Calculated properties

Q: What does r2SCAN+rVV10 give for HfSe2 on MoSe2?
A: The binding energy per unit area is 15.45 meV/Å², the vertical distance between the layers is 3.529 angstrom and the interface dipole is 0.037 eV.

Q: What does r2SCAN+rVV10 give for BiTeCl on SnS2?
A: The binding energy per unit area is 10.12 meV/Å² and the vertical distance between the layers is 3.32 angstrom.

Q: What does r2SCAN+rVV10 give for a vertical BiI3/SnS heterostructure of monolayers?
A: The binding energy per unit area is 13.0 meV/Å², the vertical distance between the layers is 3.56 angstrom and the interface dipole is -0.00403 eV.

Task: estimate the r2SCAN+rVV10 result for Mo0.25W0.75Se2 on HfSe2.
Answer: binding energy per unit area 15.70 meV/Å², vertical distance between the layers 3.491 angstrom and interface dipole -0.081 eV

Q: What does r2SCAN+rVV10 give for PtTeSe on GaS?
A: The binding energy per unit area is 13.37 meV/Å², the vertical distance between the layers is 3.451 angstrom and the interface dipole is 0.131 eV.

Task: estimate the r2SCAN+rVV10 result for Bi2Te3 on ZrNCl.
Answer: binding energy per unit area 12.2 meV/Å², vertical distance between the layers 3.54 angstrom and interface dipole 0.0801 eV

Q: What does r2SCAN+rVV10 give for a vertical WSi2N4/W0.75Mo0.25S2 heterostructure of monolayers?
A: The binding energy per unit area is 20.49 meV/Å², the vertical distance between the layers is 3.36 angstrom and the interface dipole is -0.114 eV.

Q: What does r2SCAN+rVV10 give for a vertical MoSi2N4/In2Se3-oct heterostructure of monolayers?
A: The binding energy per unit area is 16.4 meV/Å², the vertical distance between the layers is 3.42 angstrom and the interface dipole is -0.295 eV.

Task: estimate the r2SCAN+rVV10 result for a vertical BiBrTe/TiNBr heterostructure of monolayers.
Answer: binding energy per unit area 10.59 meV/Å², vertical distance between the layers 3.628 angstrom and interface dipole 0.013 eV

Task: estimate the r2SCAN+rVV10 result for a vertical Cu2WS4/GaSe heterostructure of monolayers.
Answer: binding energy per unit area 12.01 meV/Å², vertical distance between the layers 3.364 angstrom and interface dipole 0.039 eV

Q: What does r2SCAN+rVV10 give for a vertical PtSeTe/BiOBr heterostructure of monolayers (remark: unreliable, as it has next to no gap)?
A: The binding energy per unit area is 12.2 meV/Å², the vertical distance between the layers is 3.70 angstrom and the interface dipole is 0.0106 eV.

Task: estimate the r2SCAN+rVV10 result for a vertical HfS2/phosphorene heterostructure of monolayers.
Answer: binding energy per unit area 16.4 meV/Å², vertical distance between the layers 3.40 angstrom and interface dipole 0.0823 eV

Q: What does r2SCAN+rVV10 give for a vertical In2Se3-oct/WSi2N4 heterostructure of monolayers?
A: The binding energy per unit area is 16.8 meV/Å², the vertical distance between the layers is 3.39 angstrom and the interface dipole is 0.496 eV.

Task: estimate the r2SCAN+rVV10 result for Sb2Te3 on ZrSeS.
Answer: binding energy per unit area 14.3 meV/Å², vertical distance between the layers 3.46 angstrom and interface dipole -0.184 eV

Task: estimate the r2SCAN+rVV10 result for a vertical SnS2/HfNI heterostructure of monolayers.
Answer: binding energy per unit area 13.87 meV/Å², vertical distance between the layers 3.591 angstrom and interface dipole 0.057 eV

Task: estimate the r2SCAN+rVV10 result for a vertical LaOCl/ZrS2 heterostructure of monolayers.
Answer: binding energy per unit area 11.7 meV/Å², vertical distance between the layers 3.28 angstrom and interface dipole -0.0889 eV

Task: estimate the r2SCAN+rVV10 result for a vertical In2Se3-oct/GeBi2Te4 heterostructure of monolayers (remark: unreliable, as it has next to no gap).
Answer: binding energy per unit area 14.03 meV/Å², vertical distance between the layers 3.502 angstrom and interface dipole 0.168 eV